Computed values

film of LaMg(100) on SiS₂(010) / r²SCAN+rVV10 (remark: this method failed a lab check: work of separation) / W_sep: 3.46 J/m2
film of Sr₃P₂O₈(0001) on Si(110), coincidence cell 2 / r²SCAN+rVV10 / W_sep: 0.272 J/m2 / shortest interatomic distance across the interface: 3.28 Å / interface dipole potential: -0.906 eV
P-4m2 Ga2AsP(100) [zincblende (110)] on Pm-3m Ca3SnO(110) / r²SCAN+rVV10 / W_sep: 1.37 J/m2 / shortest interatomic distance across the interface: 2.58 Å / interface dipole potential: 2.65 eV
film of SrZn₂P₂(101̄1) on AlInP₂(001) [zincblende (100)] / r²SCAN+rVV10 / W_sep: 0.92 J/m2 / shortest interatomic distance across the interface: 2.47 Å / interface dipole potential: -0.64 eV
film of Pt₆Si₅(001) on LiPd(0001) / r²SCAN+rVV10 / W_sep: 3.47 J/m2 / shortest interatomic distance across the interface: 2.30 Å / interfacial contact potential: -0.232 eV
Ta(110) on Si3N4(0001) (α-silicon nitride structure) / r²SCAN+rVV10 (remark: this method failed its lab check) / W_sep: 3.29 J/m2 / metal–substrate work of adhesion W_a (not exceeding 2σ_metal): 3.29 J/m2 / angle of contact: 81 degrees
film of Pm(0001) on NiSb(101̄0) / r²SCAN+rVV10 / W_sep: 2.42 J/m2 / shortest interatomic distance across the interface: 2.81 Å / interfacial contact potential: -1.37 eV
Ibam Ba2ZnBi2(110) on P-3m1 La2O3(0001) / r²SCAN+rVV10 / W_sep: 0.55 J/m2 / shortest interatomic distance across the interface: 2.53 Å / interface dipole potential: -0.48 eV
film of BAs(110) on MgTa₂O₆(101) / r²SCAN+rVV10 / W_sep: 1.21 J/m2 / shortest interatomic distance across the interface: 1.46 Å / interface dipole potential: 1.42 eV
I4/mcm SrS2(112) on Pna21 BiInO3(010), fit 2 / r²SCAN+rVV10 / W_sep: 1.52 J/m2 / shortest interatomic distance across the interface: 2.42 Å / interface dipole potential: -0.437 eV
film of ZrSi₂(010) on fcc Co(100) / r²SCAN+rVV10 / W_sep: 5.29 J/m2 / shortest interatomic distance across the interface: 2.31 Å / interfacial contact potential: 0.00 eV
film of AlGaN₂(010) [wurtzite (10-10)] on V₂O₅(001) / r²SCAN+rVV10 / W_sep: 0.52 J/m2 / shortest interatomic distance across the interface: 1.95 Å / interface dipole potential: -1.60 eV
Cu(001) coating on LaScO₃(001) (orthorhombic perovskite structure) / r²SCAN+rVV10 (remark: this method failed a lab check: a work of adhesion's change between two substrates) / W_sep: 1.29 J/m2 / metal–substrate work of adhesion W_a (not exceeding 2σ_metal): 1.29 J/m2 / angle of contact: 111 degrees
C2/c Ba2ZnO3(001) on Ibam SiSe2(110) / r²SCAN+rVV10 / W_sep: 0.35 J/m2 / shortest interatomic distance across the interface: 3.42 Å / interface dipole potential: -0.02 eV
film of AlInAs₂(100) [zincblende (110)] on AlInP₂(100) [zincblende (110)] / r²SCAN+rVV10 / W_sep: 2.08 J/m2 / shortest interatomic distance across the interface: 2.37 Å / interface dipole energy: -0.05 eV
film of CuBr(110) on InGaP₂(112) [zincblende (110)], coincidence cell 2 / r²SCAN+rVV10 / W_sep: 1.08 J/m2 / shortest interatomic distance across the interface: 2.17 Å / interface dipole energy: 0.05 eV
film of RbMnF₃(111) on LuVO₄(110) / r²SCAN+rVV10 / W_sep: 1.25 J/m2 / shortest interatomic distance across the interface: 2.05 Å / interface dipole potential: 0.383 eV
Im-3m Ta(110) on Pbcn W2C(010) / r²SCAN+rVV10 / W_sep: 5.43 J/m2 / shortest interatomic distance across the interface: 2.14 Å / interfacial contact potential: 0.28 eV
Sn(100) coating on Nb-terminated NbB₂(0001) (aluminium diboride structure) / r²SCAN+rVV10 / W_sep: 3.43 J/m2 / angle of contact: 0 degrees / interface distance d_int: 2.31 Å
Pnma ZrGe(001) on P-31m InSiTe3(0001) / r²SCAN+rVV10 (remark: this method failed a lab check: work of separation) / W_sep: 1.03 J/m2
film of Cu(100) on Rh(100) / r²SCAN+rVV10 / W_sep: 3.95 J/m2 / shortest interatomic distance across the interface: 2.38 Å / interfacial contact potential: -0.624 eV
P21/c ZrO2(111) on P4/nmm PrOI(001) / r²SCAN+rVV10 / W_sep: 0.302 J/m2 / shortest interatomic distance across the interface: 3.14 Å / interface dipole potential: 0.372 eV
film of Sc₂S₃(001) on CuGaS₂(110) / r²SCAN+rVV10 / W_sep: 1.23 J/m2 / shortest interatomic distance across the interface: 2.29 Å / interface dipole potential: -0.647 eV
Cmcm HfGe2(010) on Fm-3m CdF2(110) / r²SCAN+rVV10 (remark: this method failed a lab check: work of separation) / W_sep: 1.91 J/m2
film of CaCl₂(110) on Te₂O₅(101̄) / r²SCAN+rVV10 / W_sep: 0.49 J/m2 / shortest interatomic distance across the interface: 2.39 Å / interface dipole potential: 0.85 eV
P63/mmc V2AlC(0001) on P4mm PbTiO3(100) / r²SCAN+rVV10 (remark: this method failed a lab check: work of separation) / W_sep: 2.80 J/m2
film of ZnSe(110) on orthorhombic BaTiO₃(010) / r²SCAN+rVV10 / W_sep: 1.04 J/m2 / shortest interatomic distance across the interface: 2.01 Å / interface dipole potential: 1.83 eV
film of Si₃Ge(112) [diamond structure (110)] on tetragonal BaTiO₃(110), coincidence cell 2 / r²SCAN+rVV10 / W_sep: 1.74 J/m2 / shortest interatomic distance across the interface: 1.70 Å / interface dipole potential: 1.60 eV
Fm-3m Co2FeSi(110) on Pnma GdGaO3(001) / r²SCAN+rVV10 (remark: this method failed a lab check: work of separation) / W_sep: 1.81 J/m2
Au(001) coating on PdCoO₂(011̄2) (delafossite structure) / r²SCAN+rVV10 / W_sep: 1.56 J/m2 / metal–substrate work of adhesion W_a (not exceeding 2σ_metal): 1.56 J/m2 / angle of contact: 83 degrees / interface distance d_int: 1.95 Å
film of PtGe₂(010) on Ag₂ZnSiS₄(010) / r²SCAN+rVV10 (remark: this method failed a lab check: work of separation) / W_sep: 0.87 J/m2
C2/m Ni3Sn4(001) on P4/mmm TiAlN2(001) [rock salt (100)] / r²SCAN+rVV10 / W_sep: 2.23 J/m2 / shortest interatomic distance across the interface: 1.98 Å / interfacial contact potential: 2.74 eV